the strontium calcium arsenide SrCa8As6 (R-3) was studied in r2SCAN+rVV10, where its root-mean-square displacement of strontium along the c axis at 298 K equals 0.103 angstrom, its √⟨u_⊥c²⟩ of Sr at 298 K equals 0.115 angstrom, its root-mean-square displacement of calcium along the c axis at 298 K equals 0.128 angstrom, its √⟨u_⊥c²⟩ of Ca at 298 K equals 0.111 angstrom, its root-mean-square displacement of arsenic along the c axis at 298 K equals 0.117 angstrom and its √⟨u_⊥c²⟩ of As at 298 K equals 0.100 angstrom.
Within r2SCAN+rVV10, MgCaSrSbAs (Cmc21) is found to have a Mg rms displacement from equilibrium along a, ⟨u_a²⟩^(1/2), at 298 K of 0.097 angstrom, a b-axis RMS displacement of Mg at 298 K of 0.101 angstrom, a root-mean-square displacement of magnesium along the c axis at 298 K of 0.114 angstrom, a Sb rms displacement from equilibrium along a, ⟨u_a²⟩^(1/2), at 298 K of 0.090 angstrom, a b-axis RMS displacement of Sb at 298 K of 0.097 angstrom and a root-mean-square displacement of antimony along the c axis at 298 K of 0.096 angstrom.
Within DFT-r2SCAN, the terbium nickel germanide TbNi2Ge2 (I4/mmm) is found to have a root-mean-square displacement of terbium along the c axis at 298 K of 0.087 angstrom, a √⟨u_⊥c²⟩ of Tb at 298 K of 0.074 angstrom, a root-mean-square displacement of nickel along the c axis at 298 K of 0.085 angstrom, a √⟨u_⊥c²⟩ of Ni at 298 K of 0.101 angstrom, a root-mean-square displacement of germanium along the c axis at 298 K of 0.084 angstrom and a √⟨u_⊥c²⟩ of Ge at 298 K of 0.086 angstrom.
Within DFT-r2SCAN, the scandium ruthenium silicide Sc2RuSi2 (C2/m) is found to have a Si rms displacement from equilibrium along a, ⟨u_a²⟩^(1/2), at 298 K of 0.075 angstrom, a b-axis RMS displacement of Si at 298 K of 0.068 angstrom and a root-mean-square displacement of silicon along the c axis at 298 K of 0.071 angstrom.
the titanium cobalt phosphide TiCoP (Pnma) was studied in DFT-r2SCAN, where its P rms displacement from equilibrium along a, ⟨u_a²⟩^(1/2), at 298 K equals 0.056 angstrom, its b-axis RMS displacement of P at 298 K equals 0.054 angstrom and its root-mean-square displacement of phosphorus along the c axis at 298 K equals 0.059 angstrom.
Ho2Na2B2TeO10 (P21/c) was studied in DFT-r2SCAN, where its O rms displacement from equilibrium along a, ⟨u_a²⟩^(1/2), at 298 K equals 0.085 angstrom, its b-axis RMS displacement of O at 298 K equals 0.090 angstrom and its root-mean-square displacement of oxygen along the c axis at 298 K equals 0.084 angstrom.
Within r2SCAN+U, ScWO4 (Cmmm) is found to have an O rms displacement from equilibrium along a, ⟨u_a²⟩^(1/2), at 298 K of 0.076 angstrom, a b-axis RMS displacement of O at 298 K of 0.080 angstrom and a root-mean-square displacement of oxygen along the c axis at 298 K of 0.068 angstrom.
Within DFT-r2SCAN, La2CaS2F4 (I4/mmm) is found to have a root-mean-square displacement of fluorine along the c axis at 298 K of 0.094 angstrom and a √⟨u_⊥c²⟩ of F at 298 K of 0.103 angstrom.
beta-ThNa2F6 was studied in DFT-r2SCAN, where its root-mean-square displacement of sodium along the c axis at 298 K equals 0.226 angstrom, its √⟨u_⊥c²⟩ of Na at 298 K equals 0.116 angstrom, its root-mean-square displacement of thorium along the c axis at 298 K equals 0.066 angstrom, its √⟨u_⊥c²⟩ of Th at 298 K equals 0.093 angstrom, its root-mean-square displacement of fluorine along the c axis at 298 K equals 0.128 angstrom and its √⟨u_⊥c²⟩ of F at 298 K equals 0.127 angstrom.
Within DFT-r2SCAN, Y2BaSi2O7F2 (P-1) is found to have a F rms displacement from equilibrium along a, ⟨u_a²⟩^(1/2), at 298 K of 0.114 angstrom, a b-axis RMS displacement of F at 298 K of 0.104 angstrom and a root-mean-square displacement of fluorine along the c axis at 298 K of 0.115 angstrom.
MnBa3Sb2O6 (P-3m1) was studied in r2SCAN+U, where its root-mean-square displacement of oxygen along the c axis at 298 K equals 0.102 angstrom and its √⟨u_⊥c²⟩ of O at 298 K equals 0.107 angstrom.
Within DFT-r2SCAN, sodium yttrium oxide (C2/c) is found to have a Na rms displacement from equilibrium along a, ⟨u_a²⟩^(1/2), at 298 K of 0.088 angstrom, a b-axis RMS displacement of Na at 298 K of 0.091 angstrom, a root-mean-square displacement of sodium along the c axis at 298 K of 0.138 angstrom, an Y rms displacement from equilibrium along a, ⟨u_a²⟩^(1/2), at 298 K of 0.067 angstrom, a b-axis RMS displacement of Y at 298 K of 0.062 angstrom and a root-mean-square displacement of yttrium along the c axis at 298 K of 0.062 angstrom.
Within r2SCAN+rVV10, the potassium cobalt selenide K2CoSe2 (Ibam) is found to have a Se rms displacement from equilibrium along a, ⟨u_a²⟩^(1/2), at 298 K of 0.143 angstrom, a b-axis RMS displacement of Se at 298 K of 0.136 angstrom and a root-mean-square displacement of selenium along the c axis at 298 K of 0.121 angstrom.
strontium bismuth niobate (Cmc21) was studied in DFT-r2SCAN, where its Sr rms displacement from equilibrium along a, ⟨u_a²⟩^(1/2), at 298 K equals 0.084 angstrom, its b-axis RMS displacement of Sr at 298 K equals 0.078 angstrom, its root-mean-square displacement of strontium along the c axis at 298 K equals 0.080 angstrom, its Bi rms displacement from equilibrium along a, ⟨u_a²⟩^(1/2), at 298 K equals 0.099 angstrom, its b-axis RMS displacement of Bi at 298 K equals 0.090 angstrom and its root-mean-square displacement of bismuth along the c axis at 298 K equals 0.098 angstrom.
Within DFT-r2SCAN, the holmium cobalt carbide HoCoC2 (Amm2) is found to have a Ho rms displacement from equilibrium along a, ⟨u_a²⟩^(1/2), at 298 K of 0.063 angstrom, a b-axis RMS displacement of Ho at 298 K of 0.064 angstrom, a root-mean-square displacement of holmium along the c axis at 298 K of 0.064 angstrom, a Co rms displacement from equilibrium along a, ⟨u_a²⟩^(1/2), at 298 K of 0.074 angstrom, a b-axis RMS displacement of Co at 298 K of 0.053 angstrom and a root-mean-square displacement of cobalt along the c axis at 298 K of 0.056 angstrom.
GaSiPS (P3m1) was studied in r2SCAN+rVV10, where its root-mean-square displacement of gallium along the c axis at 298 K equals 0.113 angstrom, its √⟨u_⊥c²⟩ of Ga at 298 K equals 0.093 angstrom, its root-mean-square displacement of silicon along the c axis at 298 K equals 0.111 angstrom, its √⟨u_⊥c²⟩ of Si at 298 K equals 0.084 angstrom, its root-mean-square displacement of phosphorus along the c axis at 298 K equals 0.115 angstrom and its √⟨u_⊥c²⟩ of P at 298 K equals 0.085 angstrom.
the thallium copper hafnium selenide TlCuHfSe3 (Cmcm) was studied in DFT-r2SCAN, where its Tl rms displacement from equilibrium along a, ⟨u_a²⟩^(1/2), at 298 K equals 0.152 angstrom, its b-axis RMS displacement of Tl at 298 K equals 0.167 angstrom, its root-mean-square displacement of thallium along the c axis at 298 K equals 0.209 angstrom, its Cu rms displacement from equilibrium along a, ⟨u_a²⟩^(1/2), at 298 K equals 0.137 angstrom, its b-axis RMS displacement of Cu at 298 K equals 0.135 angstrom and its root-mean-square displacement of copper along the c axis at 298 K equals 0.116 angstrom.
YF3 (P63/m) was studied in DFT-r2SCAN, where its root-mean-square displacement of yttrium along the c axis at 298 K equals 0.062 angstrom, its √⟨u_⊥c²⟩ of Y at 298 K equals 0.076 angstrom, its root-mean-square displacement of fluorine along the c axis at 298 K equals 0.086 angstrom and its √⟨u_⊥c²⟩ of F at 298 K equals 0.092 angstrom.
Within r2SCAN+rVV10, stannite ZnCu2SiTe4 (I-42m) is found to have a root-mean-square displacement of tellurium along the c axis at 298 K of 0.099 angstrom and a √⟨u_⊥c²⟩ of Te at 298 K of 0.101 angstrom.
Within DFT-r2SCAN, sodium disilicate (Pbcn) is found to have an O rms displacement from equilibrium along a, ⟨u_a²⟩^(1/2), at 298 K of 0.114 angstrom, a b-axis RMS displacement of O at 298 K of 0.103 angstrom and a root-mean-square displacement of oxygen along the c axis at 298 K of 0.121 angstrom.
the calcium magnesium fluoride CaMgF4 (C2/c) was studied in DFT-r2SCAN, where its Ca rms displacement from equilibrium along a, ⟨u_a²⟩^(1/2), at 298 K equals 0.083 angstrom, its b-axis RMS displacement of Ca at 298 K equals 0.081 angstrom, its root-mean-square displacement of calcium along the c axis at 298 K equals 0.085 angstrom, its Mg rms displacement from equilibrium along a, ⟨u_a²⟩^(1/2), at 298 K equals 0.079 angstrom, its b-axis RMS displacement of Mg at 298 K equals 0.088 angstrom and its root-mean-square displacement of magnesium along the c axis at 298 K equals 0.075 angstrom.
Within DFT-r2SCAN, cristobalite-type boron phosphate (I-4) is found to have a root-mean-square displacement of boron along the c axis at 298 K of 0.068 angstrom, a √⟨u_⊥c²⟩ of B at 298 K of 0.069 angstrom, a root-mean-square displacement of phosphorus along the c axis at 298 K of 0.059 angstrom, a √⟨u_⊥c²⟩ of P at 298 K of 0.061 angstrom, a root-mean-square displacement of oxygen along the c axis at 298 K of 0.083 angstrom and a √⟨u_⊥c²⟩ of O at 298 K of 0.077 angstrom.
Within DFT-r2SCAN, the calcium vanadium nitride Ca2VN3 (C2/c) is found to have a N rms displacement from equilibrium along a, ⟨u_a²⟩^(1/2), at 298 K of 0.100 angstrom, a b-axis RMS displacement of N at 298 K of 0.089 angstrom and a root-mean-square displacement of nitrogen along the c axis at 298 K of 0.084 angstrom.
Within DFT-r2SCAN, InGaN2 (Pmc21) is found to have an In rms displacement from equilibrium along a, ⟨u_a²⟩^(1/2), at 298 K of 0.065 angstrom, a b-axis RMS displacement of In at 298 K of 0.066 angstrom, a root-mean-square displacement of indium along the c axis at 298 K of 0.069 angstrom, a Ga rms displacement from equilibrium along a, ⟨u_a²⟩^(1/2), at 298 K of 0.065 angstrom, a b-axis RMS displacement of Ga at 298 K of 0.062 angstrom and a root-mean-square displacement of gallium along the c axis at 298 K of 0.063 angstrom.
Ba3SiS5 (I4/mcm) was studied in r2SCAN+rVV10, where its root-mean-square displacement of barium along the c axis at 298 K equals 0.109 angstrom, its √⟨u_⊥c²⟩ of Ba at 298 K equals 0.106 angstrom, its root-mean-square displacement of silicon along the c axis at 298 K equals 0.080 angstrom, its √⟨u_⊥c²⟩ of Si at 298 K equals 0.094 angstrom, its root-mean-square displacement of sulfur along the c axis at 298 K equals 0.110 angstrom and its √⟨u_⊥c²⟩ of S at 298 K equals 0.120 angstrom.
the barium gadolinium copper telluride BaGdCuTe3 (Cmcm) was studied in r2SCAN+rVV10, where its Cu rms displacement from equilibrium along a, ⟨u_a²⟩^(1/2), at 298 K equals 0.147 angstrom, its b-axis RMS displacement of Cu at 298 K equals 0.135 angstrom, its root-mean-square displacement of copper along the c axis at 298 K equals 0.138 angstrom, its Te rms displacement from equilibrium along a, ⟨u_a²⟩^(1/2), at 298 K equals 0.099 angstrom, its b-axis RMS displacement of Te at 298 K equals 0.106 angstrom and its root-mean-square displacement of tellurium along the c axis at 298 K equals 0.108 angstrom.
Within DFT-r2SCAN, the ruthenium iridium oxide Ru7IrO16 (Immm) is found to have a Ru rms displacement from equilibrium along a, ⟨u_a²⟩^(1/2), at 298 K of 0.049 angstrom, a b-axis RMS displacement of Ru at 298 K of 0.050 angstrom, a root-mean-square displacement of ruthenium along the c axis at 298 K of 0.045 angstrom, an Ir rms displacement from equilibrium along a, ⟨u_a²⟩^(1/2), at 298 K of 0.047 angstrom, a b-axis RMS displacement of Ir at 298 K of 0.046 angstrom and a root-mean-square displacement of iridium along the c axis at 298 K of 0.042 angstrom.
Within r2SCAN+U, Ba2FeB2O6 (P-1) is found to have a B rms displacement from equilibrium along a, ⟨u_a²⟩^(1/2), at 298 K of 0.078 angstrom, a b-axis RMS displacement of B at 298 K of 0.081 angstrom, a root-mean-square displacement of boron along the c axis at 298 K of 0.091 angstrom, an O rms displacement from equilibrium along a, ⟨u_a²⟩^(1/2), at 298 K of 0.085 angstrom, a b-axis RMS displacement of O at 298 K of 0.088 angstrom and a root-mean-square displacement of oxygen along the c axis at 298 K of 0.125 angstrom.
CaZn2(O2)(PO4)2 (C2/c) was studied in DFT-r2SCAN, where its P rms displacement from equilibrium along a, ⟨u_a²⟩^(1/2), at 298 K equals 0.090 angstrom, its b-axis RMS displacement of P at 298 K equals 0.099 angstrom, its root-mean-square displacement of phosphorus along the c axis at 298 K equals 0.091 angstrom, its O rms displacement from equilibrium along a, ⟨u_a²⟩^(1/2), at 298 K equals 0.145 angstrom, its b-axis RMS displacement of O at 298 K equals 0.157 angstrom and its root-mean-square displacement of oxygen along the c axis at 298 K equals 0.170 angstrom.
LiLa4NiO8 (Cmmm) was studied in r2SCAN+U, where its Li rms displacement from equilibrium along a, ⟨u_a²⟩^(1/2), at 298 K equals 0.083 angstrom, its b-axis RMS displacement of Li at 298 K equals 0.214 angstrom, its root-mean-square displacement of lithium along the c axis at 298 K equals 0.083 angstrom, its La rms displacement from equilibrium along a, ⟨u_a²⟩^(1/2), at 298 K equals 0.075 angstrom, its b-axis RMS displacement of La at 298 K equals 0.060 angstrom and its root-mean-square displacement of lanthanum along the c axis at 298 K equals 0.077 angstrom.
the silver zinc fluoride AgZnF4 (P21/c) was studied in DFT-r2SCAN, where its Ag rms displacement from equilibrium along a, ⟨u_a²⟩^(1/2), at 298 K equals 0.101 angstrom, its b-axis RMS displacement of Ag at 298 K equals 0.108 angstrom, its root-mean-square displacement of silver along the c axis at 298 K equals 0.109 angstrom, its Zn rms displacement from equilibrium along a, ⟨u_a²⟩^(1/2), at 298 K equals 0.092 angstrom, its b-axis RMS displacement of Zn at 298 K equals 0.100 angstrom and its root-mean-square displacement of zinc along the c axis at 298 K equals 0.100 angstrom.
Within r2SCAN+U+rVV10, MnPO3F·2H2O (P-1) is found to have a P rms displacement from equilibrium along a, ⟨u_a²⟩^(1/2), at 298 K of 0.089 angstrom, a b-axis RMS displacement of P at 298 K of 0.089 angstrom, a root-mean-square displacement of phosphorus along the c axis at 298 K of 0.104 angstrom, an O rms displacement from equilibrium along a, ⟨u_a²⟩^(1/2), at 298 K of 0.123 angstrom, a b-axis RMS displacement of O at 298 K of 0.111 angstrom and a root-mean-square displacement of oxygen along the c axis at 298 K of 0.139 angstrom.